Y8Ge3PSe4 (R-3m) / DFT-r2SCAN / 11 component of the elastic stiffness tensor in Voigt notation: 142 GPa / 12 component of the elastic stiffness tensor in Voigt notation: 38.0 GPa / 13 component of the elastic stiffness tensor in Voigt notation: 46.5 GPa / 33 component of the elastic stiffness tensor in Voigt notation: 127 GPa / 44 component of the elastic stiffness tensor in Voigt notation: 61.4 GPa / 14 component of the elastic stiffness tensor in Voigt notation: -14.9 GPa
Ag₂HgSiTeSe₃ (Cm, no. 8) / DFT-r2SCAN / e-ph coupling parameter for 0.1 doped holes per atom using the r²SCAN functional: 0.41 / r2SCAN ω_ln for hole doping of 0.1 per atom: 5.3 meV / T_c (anisotropic, r2SCAN, 0.1 holes/atom): 0.2 K / r2SCAN superconducting transition temperature at a doping of 0.1 holes per atom: 0.2 K
LaPd₄ZnAl₂ (R-3m, no. 166) / DFT-r2SCAN / nearest-neighbour Pd–Zn distance: 2.52 Å / nearest-neighbour Pd–Al distance: 2.57 Å / nearest-neighbour La–Pd distance: 3.13 Å
CaCe₂Se₄ (I-42d, no. 122) / DFT-HSE06 / calculated min. direct gap: 2.61 eV
monoclinic hafnium(IV) oxide (P2₁/c, no. 14), conduction electrons / HSE06 + spin-orbit coupling / Seebeck coefficient at 900 K and a carrier concentration of 1e+18 cm⁻³: -724 uV/K / Seebeck coefficient at 900 K and a carrier concentration of 1e+19 cm⁻³: -526 uV/K / Seebeck coefficient at 900 K and a carrier concentration of 1e+20 cm⁻³: -330 uV/K / Seebeck coefficient at 900 K and a carrier concentration of 1e+21 cm⁻³: -154 uV/K
Sc₆Ga₂O (Fm-3m, no. 225), (100) surface, Sc₂Ga₂-terminated, with Sc₄O beneath / DFT-r2SCAN / work function φ: 3.1 eV
Li₃Ga(BO₃)₂ (P-1, no. 2), hole-type charge carriers / r²SCAN + spin-orbit coupling (remark: The holes are so heavy that they may hop rather than move in bands, which the calculation assumes) / Seebeck coefficient at room temperature and a carrier concentration of 1e+18 cm⁻³: 736 uV/K / Seebeck coefficient at room temperature and a carrier concentration of 1e+19 cm⁻³: 538 uV/K / Seebeck coefficient at room temperature and a carrier concentration of 1e+20 cm⁻³: 339 uV/K / Seebeck coefficient at room temperature and a carrier concentration of 1e+21 cm⁻³: 142 uV/K
Sr₂ScNbO₆ (Fm-3m, no. 225) / DFT-HSE06 / calculated E_gap: 4.3 eV
NaBa₄Bi₃O₁₂ (Im-3m, no. 229) / DFT-r2SCAN / energy above the convex hull: 0.0 meV atom⁻¹ / cohesive energy E_c: 4.50 eV atom⁻¹ / crystal density: 7.37 g/cc / E_form (SOC): -1.924 eV atom⁻¹
Y2TiFe6Os3B6 (R-3m) / DFT-r2SCAN / magnetic moment: 0.0 μB per atom
YMn₂GeN (Cmcm, no. 63) / DFT-r2SCAN / magnetic moment: 0.0 μB per atom
NiPd4Pt3 (I4/mmm) / DFT-r2SCAN / average volume per atom: 15 Å^3/atom
BaYAgSe₂S (Cmcm, no. 63) / r²SCAN+rVV10 / elastic shear modulus: 31.8 GPa / elastic modulus: 79.8 GPa / Poisson's coefficient ν: 0.26 / crystal density: 5.67 g/cc / bulk modulus: 54.3 GPa / A_U: 0.17
BaAuO₂ (C2/m, no. 12), temperature: 300 / Boltzmann equation in the hybrid HSE06 / average lattice thermal conductivity at room temperature from the Boltzmann transport equation (HSE06): 3.61 W/(m K) / smallest eigenvalue of κ_lat (HSE06, phonon BTE, T = 300 K): 2.50 W/(m K) / κ_ph anisotropy ratio (max/min, 300 K, HSE06-BTE): 2.19 / mean relative phonon linewidth at room temperature (BTE, HSE06): 3.20 % / coherence fraction κ_C/κ_L at room temperature (HSE06, BTE): 5.10 %
Pd₂HfSe₂S₄ (P-3m1, no. 164) / r²SCAN+rVV10 / elastic shear modulus: 20 GPa / elastic modulus: 52 GPa
BaAuAl₂ (R3m, no. 160) / DFT-r2SCAN / mean Bader charge on barium atoms: 1.19 e / mean Bader charge on gold atoms: -2.99 e / mean Bader charge on aluminum atoms: 0.90 e
β-silver gallate, conduction electrons / HSE06 + spin-orbit coupling / maximum S²σ/τ at room temperature: 2.2 ×10¹⁰ W/(m K² s) / maximum S²σ/τ at 600 K: 6.1 ×10¹⁰ W/(m K² s) / maximum S²σ/τ at 900 K: 11 ×10¹⁰ W/(m K² s)
BaSrNiGa (R3m) / r²SCAN+rVV10 / imaginary part of the interband dielectric function at 0.5 eV: 59 / imaginary part of the interband dielectric function at 0.75 eV: 28 / imaginary part of the interband dielectric function at 1 eV: 36 / imaginary part of the interband dielectric function at 1.25 eV: 21 / imaginary part of the interband dielectric function at 1.5 eV: 14 / imaginary part of the interband dielectric function at 2 eV: 9.0
chromium heminitride (P-31m, no. 162) / r²SCAN+rVV10 / μ_spin(Cr): 1.94 Bohr magnetons
BaAu₃ (R-3m, no. 166) / DFT-r2SCAN / barium electric field gradient (V_zz): -7.69 ×10²¹ V/m² / electric field gradient asymmetry η at the barium nucleus: 0.00 / Ba quadrupolar coupling magnitude: 43.9 MHz / frequency of the uppermost Ba NQR line: 21.9 MHz
CaPdCuAl (R3m, no. 160) / DFT-r2SCAN / nearest-neighbour Pd–Al distance: 2.51 Å / nearest-neighbour Cu–Al distance: 2.53 Å / nearest-neighbour Ca–Cu distance: 2.89 Å
CsCoCrCl6 (C2) / r²SCAN+U+rVV10 / average volume per atom: 29 Å^3/atom
La₂Cu₅Au₅ (Pmmm, no. 47) / DFT-r2SCAN / color coordinate L*: 76 / CIELAB a*: 1 / CIELAB b*: 3 / C*_ab: 4
Hf₃Zr₄CN₆ (P1, no. 1) / OFR2 / near-Fermi-level density of states (DOS, window half-width ≈ 0.4 eV): 0.299 states/eV per atom